| Formula | Symmetry | Method | Result |
|---|---|---|---|
| AuLiScTl | No. 216 | DFT (PBEsol) | unit cell volume (Z = 4) 288.7 Å³ |
| defect chalcopyrite mercury gallium sulfide | No. 82 | r2SCAN meta-GGA | cell volume (Z = 2) 320.3 Å³; volume per atom 22.88 Å³ |
| AuPdTi$_2$Zr$_2$ | No. 119 | PET-OMat-S (machine-learned potential) | unit cell volume (Z = 4) 452.7 Å³; volume per atom 18.86 Å³ |
| CdHgSSe | No. 186 | r2SCAN meta-GGA | unit-cell volume (8 atoms) 219.3 Å³ |
| aluminum orthotantalate | No. 109 | DFT (PBEsol) | volume of the unit cell (24 atoms) 248.0 Å³ |
| AgO$_2$Pd | No. 47 | MACE-MPA-0 (machine-learned potential) | cell volume V 55.83 Å³; number of atoms in the cell 4 |
| As$_4$CaCe$_2$Sr | No. 10 | r²SCAN+rVV10 | unit cell volume (8 atoms) 218.7 Å³ |
| cubic antiperovskite OSiSr$_3$ | - | MACE-MPA-0 (machine-learned potential) | unit cell volume (5 atoms) 128.5 Å³ |
| InLiRh$_2$ | No. 225 | HISS | cell volume (16 atoms) 232.2 Å³ |
| AlFe$_2$Ga$_3$ | No. 5 | r2SCAN meta-GGA | unit-cell volume 161.8 Å³; number of formula units Z 2 |
| S$_4$SbSc$_6$ | No. 63 | r²SCAN+rVV10 | cell volume 844.4 Å³; number of atoms in the cell 44; volume per atom 19.19 Å³ |
| AlPdTe$_4$ | No. 12 | PET-OMAD-S (machine-learned potential) | cell volume V 301.5 Å³; number of atoms in the cell 12; volume per atom 25.13 Å³ |
| Al$_4$CuPt$_2$ | No. 12 | PET-OMat-S (machine-learned potential) | volume of the unit cell (14 atoms) 207.7 Å³ |
| Ge$_4$NbTi | No. 22 | PET-OMAD-S (machine-learned potential) | conventional cell volume 376.6 Å³; number of formula units Z 4 |
| HfN$_4$TiZr$_2$ | No. 12 | PET-OMat-S (machine-learned potential) | cell volume 183.0 Å³; number of formula units Z 2 |
| Al$_2$B$_6$Mg | No. 191 | HSE06 hybrid DFT | unit cell volume 78.09 Å³; number of formula units Z 1; volume per atom 8.677 Å³ |